Bi3PS3 (P21/m), (10-1) surface, ending in S over S and Bi / r²SCAN+rVV10 / out-of-plane displacement of outer sulfur atoms (positive away from the slab centre) -0.03 Å